DFT results

Formula, Symmetry, Theory, Electric field gradient (EFG) Vzz at magnesium nuclei [×10²¹ V/m²], Magnesium electric field gradient (EFG) asymmetry parameter, Magnitude of CQ(Mg) [MHz], Highest NQR transition frequency for Mg [MHz], Electric field gradient (EFG) Vzz at aluminum nuclei [×10²¹ V/m²], Aluminum electric field gradient (EFG) asymmetry parameter
orthorhombic MgAu3Al, No. 47, r2SCAN, 1.80, 0.15, 8.67, 2.59, -0.68, 0.43